Calculated properties

1. CuCr2S4 [Cm]: DFT (PBE) cell volume 228.6 Å³, number of atoms in the cell 14, volume per atom 16.33 Å³
2. CaLaLiSSe2 [Cmcm]: WC cell volume V (24 atoms) 573.1 Å³
3. AgYTe2 [R-3m]: HSE06 hybrid DFT unit-cell volume (hexagonal axes) 351.4 Å³, number of atoms in the cell 12
4. Ir3Ge7-type Mo3Sb7: optB88-vdW cell volume V 910.4 Å³, number of formula units Z 4, volume per atom 22.76 Å³
5. K3NbSe4 [I-43m]: DFT-LDA unit cell volume (Z = 2) 461.9 Å³
6. Y(OH)F2·H2O [P21/c]: r2SCAN+rVV10 unit cell volume 578.6 Å³, number of atoms in the cell 64
7. CaGaSiAs3 [Cc]: r2SCAN+rVV10 cell volume V (Z = 4) 597.1 Å³, volume per atom 24.88 Å³
8. Ba4Li3AgHf2S10 [P1]: DFT (PBEsol) cell volume 455.0 Å³, number of atoms in the cell 20
9. Nb5CoAl2 [I4/mcm]: DFT (PBEsol) cell volume (Z = 4) 520.6 Å³
10. NaAgH2F4 [C2/m]: SevenNet-0 (machine-learned potential) unit cell volume (16 atoms) 214.1 Å³
11. InGa5NPBi4 [Pmm2]: DFT (PBEsol) cell volume V (12 atoms) 313.0 Å³
12. Mg3In2O6 [R3m]: DFT (PBEsol) unit cell volume (hexagonal axes, 33 atoms) 421.7 Å³, volume per atom 12.78 Å³
13. YNi6Ge6 [P6/mmm]: DFT (PBEsol) volume of the unit cell (13 atoms) 175.0 Å³
14. V5Pt [Cmmm]: HISS volume of the unit cell 157.4 Å³, number of formula units Z 2
15. Ti5W4Al [P4/mmm]: PET-OMAD-S (machine-learned potential) unit cell volume (10 atoms) 156.1 Å³
16. AgGaGeS4 [I-4]: SOGGA conventional cell volume 301.1 Å³, number of atoms in the cell 14